DFT results

* TiTaC₂ (P4/mmm, #123), carbon vacancy diffusion, path: the easiest: r²SCAN on a learned potential's paths migration barrier E_m 4.07 eV
* Ga2AlNAs2 (P3m1), on the lattice of In2AlNAs2: r2SCAN (remark: without LO-TO splitting) maximum zone-center phonon frequency (no LO-TO splitting) 520 1/cm
* I-42d AgInS2(110) on I-42d CuInSe2(110), fit 2: HSE06 (remark: not checked against measurements) hole barrier from the film into the substrate -0.72 eV, electron barrier from the substrate into the film 0.00 eV
* Hf₄W (I4/m, #87): HSE06 mean atomic volume 21.4 Å³ per atom
* manganese silicon nitride (I4̄2d, #122): HSE06 calculated direct gap E_g^dir 3.82 eV
* CaRh₂PdGa₄ (R3̄m, #166): r2SCAN lightness in the CIE L*a*b* color space 79, a* 4, CIELAB b* 10, CIE 1976 a,b chroma 11
* Mn₂Ni₂IrPtAl₂ (P4̄m2, #115): r2SCAN d ln M/d ln V 0.45, bulk modulus (K) 186 GPa
* Ba₃InRu₂O₉ (P6₃/mmc, #194), neutral missing indium atom, In-rich limit: r2SCAN E_f (unrelaxed) 5.77 eV, net moment change 1 μB
* BaHgGe (P63/mmc), on the lattice of BaHgSn: r2SCAN (remark: doubtful) density of electronic states g(E) within roughly 0.2 eV on either side of the Fermi level 0.065 states/eV per atom
* RbAg₃Zn₄F₁₂ (Im3̄, #204): r2SCAN m_e* 0.45 m0
* Cu₂BeGeS₄ (I4̄2m, #121), neutral missing germanium atom, Ge-rich limit: r2SCAN E_f (unrelaxed) 3.61 eV
* LaNbSi (P4/nmm, #129): r2SCAN elastic constant C11 120 GPa, elastic constant C12 91.4 GPa, elastic constant C13 34.8 GPa, elastic constant C33 92.6 GPa, elastic constant C44 40.7 GPa, elastic constant C66 56.2 GPa
* Pt2Cu5Ga (Pbam): r2SCAN EFG V_zz (Ga) 7.45 ×10²¹ V/m², EFG asymmetry (Ga) 0.09, magnitude of C_Q(Ga) 30.8 MHz, highest-frequency Ga NQR line 15.4 MHz
* bismuth zinc titanate (I4mm, #107): r²SCAN shifted to the HSE06 gap static refractive index n(0) 2.33, electronic contribution to the dielectric constant 5.44, real refractive index (589 nm) 2.43, zero-frequency electronic birefringence Δn(0) 0.118, refractive-index anisotropy at 589 nm 0.146, Abbe's number 19
* TiPt₄In (Cmcm, #63): r2SCAN lightness in the CIE L*a*b* color space 82, a* -1, CIELAB b* 0.00, CIE 1976 a,b chroma 1
* Rb2CuTaS4 (Fddd), holes: HSE06 with spin–orbit coupling maximum power factor divided by relaxation time at room temperature 19 ×10¹⁰ W/(m K² s), maximum power factor divided by relaxation time at 600 K 34 ×10¹⁰ W/(m K² s), maximum power factor divided by relaxation time at 900 K 42 ×10¹⁰ W/(m K² s)
* P42/mnm Bi2MgO6(100) on Fd-3m C(100): r²SCAN+rVV10 work of interfacial separation 3.09 J m⁻², closest atomic contact across the interface 1.33 angstrom
* TiNiIr2 (Cmmm): r2SCAN density 15.21 g/cm^3, energy relative to the most stable decomposition products -3 meV atom⁻¹, energy of cohesion 6.57 eV/atom, total DOS at the Fermi energy 0.52 per eV per atom
* NdYCu2O4 (P-3m1): r²SCAN shifted to the HSE06 gap real part of the refractive index at 589 nm with the electric field perpendicular to c 2.20, refractive index n in the crystallographic c direction at λ = 589 nm 2.03
* Na3Ho2ScSe6 (C2/m): r²SCAN+rVV10 hole effective mass along the b axis 0.48 m0, effective hole mass parallel to a 0.48 m0, hole effective mass perpendicular to the ab plane 3.4 m0
* Mn₃Co (P4/mmm, #123): r2SCAN mean ε2 over 800–2500 nm (interband only, no Drude term) 23
* Tl₃CdNp₂O₉ (P3̄m1, #164): r2SCAN enthalpy of formation -2.02 eV/atom
* C₁₂H₁₆Cd₅Cl₂N₂₈O₂ (P1̄, #2): r²SCAN+rVV10 effective mass of electrons at an angle of 11° to the crystallographic b axis 1.4 m0, m_n* at 23° to the bc-plane normal 2.5 m0
* MgScNb₃VN₆ (P6₃22, #182), double counting: following, bands: pbesol, kelvin: 600: PBEsol+DMFT at 600 K share of the density of states projected onto magnetic ions at the poorer gap edge in dynamical mean-field theory (0 if there is no gap or a wide band sets it) 0.00 %
* Cs₃BiU₂S₉ (P3̄m1, #164): r²SCAN+rVV10 uranium 5f occupation number per atom 2.8, DOS-weighted average of E − E_VBM over occupied U 5f states -1.52 eV, sulfur 3p occupation number per atom 4.5, DOS-weighted average of E − E_VBM over occupied S 3p states -1.91 eV
* Cmcm BaPd(010) on I4/mcm Co2B(110): r²SCAN+rVV10 work of interfacial separation 1.88 J m⁻², closest atomic contact across the interface 2.48 angstrom, ΔΦ (film relative to the substrate) -2.70 eV
* Sc₆In₂N (Fm3̄m, #225): r2SCAN density 4.67 g/cm^3, energy relative to the most stable decomposition products 44 meV atom⁻¹, energy of cohesion 4.58 eV/atom, total DOS at the Fermi energy 0.82 per eV per atom
* Mg₅NiZn₄ (P4/mmm, #123): r2SCAN lightness in the CIE L*a*b* color space 92, a* 0.00, CIELAB b* 2, CIE 1976 a,b chroma 2
* Ag₂GeTe₃ (Cc, #9): r²SCAN+rVV10 electronic density of states N(E_F) with SO coupling 0.003 per eV per atom
* ScSn₃C₃N (Pm, #6): HSE06 enthalpy of formation 0.25 eV/atom
* BaAlGeF (P4/nmm): r2SCAN averaged Ba self-IFC 90 N/m, averaged Al self-IFC 101 N/m, averaged Ge self-IFC 106 N/m, averaged F self-IFC 61 N/m
* TiVGaC (P-3m1): r2SCAN interband ε_2 at 3 eV 15, interband ε_2 at 5 eV 14